Simulation summary

DFT (r2SCAN) gives Er3CuGeS7 in P63, no. 173 a S_vib(50 K) of 43 J/(mol K), a S_vib(100 K) of 125 J/(mol K), a S_vib(200 K) of 269 J/(mol K), a S_vib(298 K) of 372 J/(mol K), a S_vib(600 K) of 570 J/(mol K) and a S_vib(1000 K) of 721 J/(mol K).
r2SCAN, harmonic, at constant volume predicts that Cu2HgSnS4 in I-42m, no. 121 has a r²SCAN-calculated harmonic lattice heat capacity Cv at 298 K of 184.0 J/(mol K).
DFT (r2SCAN) predicts that NaTl4F12 in I4/mmm has an energy above the ground-state hull of 73 meV atom⁻¹, an atomisation energy per atom of 3.25 eV atom⁻¹, a total density of states (TDOS) at EF of 0.08 per eV per atom, a γ_band of 3.1 mJ/(mol K²), a density ρ of 5.89 g/cm3 and a formation energy with SOC of -2.038 eV atom⁻¹.
PBEsol+DMFT predicts that Co4Zn in I4/m, no. 87 has an electronic specific heat coefficient Cel/T of 69.65 mJ/(mol K²).
As measured, SrWO4 (I41/a) has a linear thermal expansion coefficient of 27.3 10⁻⁶/K (scheelite, single crystal, along c), a heat capacity of 125.5 J/(mol K) (298 K) and a standard entropy of 134 J/(mol K) (298 K). PET-OMAD-S (machine-learned potential) gives scheelite strontium tungsten oxide (SrWO4) an average linear thermal expansion coefficient at 300 K of 11.64 ppm/K, a Grüneisen coefficient at a temperature of 300 K of 1.083, an isobaric heat capacity at 300 K of 117.00 J/(mol K) and an entropy (298.15 K) of 143.88 J/(mol K).
DFT (r2SCAN) gives Ca5GaAl2 in I4/mcm an energy above the ground-state hull of 46 meV atom⁻¹, an atomisation energy per atom of 2.82 eV atom⁻¹, a total density of states (TDOS) at EF of 0.63 per eV per atom, a γ_band of 11.92 mJ/(mol K²) and a density ρ of 2.21 g/cm3.
DFT (r2SCAN) predicts that Y5Al2Sb in I4/mcm, no. 140 has an energy above the ground-state hull of 21 meV atom⁻¹, an atomisation energy per atom of 4.41 eV atom⁻¹, a total density of states (TDOS) at EF of 0.90 per eV per atom, a γ_band of 16.96 mJ/(mol K²), a density ρ of 4.73 g/cm3 and a formation energy with SOC of -0.614 eV atom⁻¹.
r2SCAN+rVV10 predicts that LaAgGeTe3 in P21/m, no. 11 has a constant-volume heat capacity at 50 K of 84.6 J/(mol K), a constant-volume heat capacity at 100 K of 127.2 J/(mol K), a constant-volume heat capacity at 200 K of 143.4 J/(mol K), a constant-volume heat capacity at 298 K of 147.0 J/(mol K), a constant-volume heat capacity at 600 K of 148.8 J/(mol K) and a constant-volume heat capacity at 1000 K of 149.4 J/(mol K).
DFT (r2SCAN) gives PaSi2 in P6/mmm, no. 191 an energy above the ground-state hull of 0.0 meV atom⁻¹, an atomisation energy per atom of 5.76 eV atom⁻¹, a total density of states (TDOS) at EF of 0.93 per eV per atom, a γ_band of 6.60 mJ/(mol K²), a density ρ of 8.62 g/cm3 and a formation energy with SOC of -0.547 eV atom⁻¹.
PBEsol+DMFT at 600 K with a fixed double counting predicts that VPd2 in Immm, no. 71 (double counting: fixed, bands: pbesol, kelvin: 600) has a magnetic-ion character at the poorer band edge in DMFT, set to 0 if gapless or if a wide band determines the gap of 0.00 % and an electronic heat capacity coefficient by DMFT of 9 mJ/(mol K²).
DFT (r2SCAN) gives Ca2PdGe in Amm2 an energy above the ground-state hull of 79 meV atom⁻¹, an atomisation energy per atom of 3.74 eV atom⁻¹, a total density of states (TDOS) at EF of 0.57 per eV per atom, a γ_band of 5.36 mJ/(mol K²) and a density ρ of 4.28 g/cm3.
r2SCAN+rVV10 predicts that spinel MgSc2Te4 has a constant-volume heat capacity at 50 K of 70.7 J/(mol K), a constant-volume heat capacity at 100 K of 123.2 J/(mol K), a constant-volume heat capacity at 200 K of 157.5 J/(mol K), a constant-volume heat capacity at 298 K of 166.6 J/(mol K), a constant-volume heat capacity at 600 K of 172.2 J/(mol K) and a constant-volume heat capacity at 1000 K of 173.6 J/(mol K).
r2SCAN, harmonic, at constant volume gives CuCdGaS3 in Cm, no. 8 a r²SCAN-calculated harmonic lattice heat capacity Cv at 298 K of 136.2 J/(mol K).
PBEsol+DMFT gives Co2NiGa3 in P-3m1, no. 164 an electronic specific heat coefficient Cel/T of 16.470 mJ/(mol K²).
PBEsol+DMFT predicts that Co3Cu2 in R-3m, no. 166 has an electronic specific heat coefficient Cel/T of 47.640 mJ/(mol K²).
Experimentally, BaO (Fm-3m) has a heat capacity of 47.278 J/(mol K) (298.15 K). DFT (r2SCAN) predicts that BaO in P63/mmc has a constant-volume heat capacity at 50 K of 16.4 J/(mol K), a constant-volume heat capacity at 100 K of 32.2 J/(mol K), a constant-volume heat capacity at 200 K of 43.4 J/(mol K), a constant-volume heat capacity at 298 K of 46.8 J/(mol K), a constant-volume heat capacity at 600 K of 49.0 J/(mol K) and a constant-volume heat capacity at 1000 K of 49.6 J/(mol K).
DFT (r2SCAN) predicts that Ni12Ga3Ge in P4/mmm, no. 123 has an energy above the ground-state hull of 1 meV atom⁻¹, an atomisation energy per atom of 4.53 eV atom⁻¹, a total density of states (TDOS) at EF of 0.57 per eV per atom, a γ_band of 21.6 mJ/(mol K²) and a density ρ of 9.24 g/cm3.
DFT (r2SCAN) gives TlLu(CO3)2 in C2/c, no. 15 a S_vib(50 K) of 40 J/(mol K), a S_vib(100 K) of 94 J/(mol K), a S_vib(200 K) of 177 J/(mol K), a S_vib(298 K) of 237 J/(mol K), a S_vib(600 K) of 367 J/(mol K) and a S_vib(1000 K) of 480 J/(mol K).
PBEsol+DMFT gives Fe3Ir in Pmmn, no. 59 an electronic specific heat coefficient Cel/T of 18.576 mJ/(mol K²).
PBEsol+DMFT predicts that Ni7Ge in Fm-3m, no. 225 (+3.6% biaxial (001) strain at constant perpendicular cell length) has an electronic specific heat coefficient Cel/T of 99.20 mJ/(mol K²).
DFT (r2SCAN) predicts that TaCo6Ga5 in Cmmm, no. 65 has an energy above the ground-state hull of 22 meV atom⁻¹, an atomisation energy per atom of 4.44 eV atom⁻¹, a total density of states (TDOS) at EF of 0.31 per eV per atom, a γ_band of 8.8 mJ/(mol K²), a density ρ of 10.04 g/cm3 and a formation energy with SOC of -0.228 eV atom⁻¹.
PET-MAD, harmonic, on a structure that the potential relaxed and DFT didn't gives ScGaHfO5 in Pnma, no. 62 an ω_upper/ω_lower of the lowest phonon gap (MLIP, 1 if none) of 1, a zero-point energy from a machine-learned potential of 70.7 meV atom⁻¹ and a vibrational entropy at 298 K from a machine-learning potential of 138.4 J/(mol K).
DFT (PBEsol) predicts that AgCu3 in Pmmm has a lowest optical phonon frequency at Γ (imaginary shown as negative) of 110.4 1/cm, an average linear thermal expansion coefficient at 300 K of 15.05 ppm/K, a Grüneisen coefficient at a temperature of 300 K of 2.149, an isobaric heat capacity at 300 K of 98.56 J/(mol K) and an entropy (298.15 K) of 139.64 J/(mol K).
PBEsol+DMFT gives a (110)-oriented film of HfTi2Se (slab thickness of about 10 Å, surface indexed in the ordered cell) an electronic specific heat coefficient Cel/T of 9.600 mJ/(mol K²).
DFT (r2SCAN) predicts that CuZnF6 in R-3, no. 148 has an energy above the ground-state hull of 33 meV atom⁻¹, an atomisation energy per atom of 3.11 eV atom⁻¹, a total density of states (TDOS) at EF of 0.25 per eV per atom, a γ_band of 4.72 mJ/(mol K²) and a density ρ of 4.34 g/cm3.
DFT (r2SCAN) gives Ba2NiAuN in P4/mmm an energy above the ground-state hull of 32 meV atom⁻¹, an atomisation energy per atom of 4.02 eV atom⁻¹, a total density of states (TDOS) at EF of 0.44 per eV per atom, a γ_band of 5.25 mJ/(mol K²), a density ρ of 7.64 g/cm3 and a formation energy with SOC of -0.628 eV atom⁻¹.
r2SCAN+rVV10 gives Sr2Ca3As4 in P21/c, no. 14 a S_vib(50 K) of 37.8 J/(mol K), a S_vib(100 K) of 122.4 J/(mol K), a S_vib(200 K) of 251.1 J/(mol K), a S_vib(298 K) of 334.8 J/(mol K), a S_vib(600 K) of 488.7 J/(mol K) and a S_vib(1000 K) of 602.1 J/(mol K).
DFT (r2SCAN) gives LaPdPt2 in R-3m an energy above the ground-state hull of 3 meV atom⁻¹, an atomisation energy per atom of 5.82 eV atom⁻¹, a total density of states (TDOS) at EF of 0.64 per eV per atom, a γ_band of 6.08 mJ/(mol K²), a density ρ of 13.68 g/cm3 and a formation energy with SOC of -0.954 eV atom⁻¹.
r2SCAN+rVV10 gives amorphous 36.2La2O3·46.2HfO2·17.7Al2O3 (remark: a learned potential made the glass) a phonon entropy at 300 K of 2.63 k_B per atom and a vibrational zero-point energy of 63.8 meV atom⁻¹.
Measurements on La4Ni3O10 (Fmmm) find a density of 7.16 g/cm³ (powder, 298 K, from literature cell parameters, X-ray density). DFT (r2SCAN) gives La4Ni3O10 in I4/mmm an energy above the ground-state hull of 10 meV atom⁻¹, an atomisation energy per atom of 6.10 eV atom⁻¹, a total density of states (TDOS) at EF of 0.09 per eV per atom, a γ_band of 3.7 mJ/(mol K²) and a density ρ of 7.23 g/cm3.
a learned potential, harmonic, on a structure that the potential relaxed and DFT didn't gives Y5AlSi6O21 in C2, no. 5 an ω_upper/ω_lower of the lowest phonon gap (MLIP, 1 if none) of 1.21, a zero-point energy from a machine-learned potential of 87.8 meV atom⁻¹ and a vibrational entropy at 298 K from a machine-learning potential of 515 J/(mol K).
DFT (r2SCAN) gives Ba6Au5As in Immm, no. 71 an energy above the ground-state hull of 43 meV atom⁻¹, an atomisation energy per atom of 3.55 eV atom⁻¹, a total density of states (TDOS) at EF of 0.71 per eV per atom, a γ_band of 20.2 mJ/(mol K²), a density ρ of 8.18 g/cm3 and a formation energy with SOC of -0.855 eV atom⁻¹.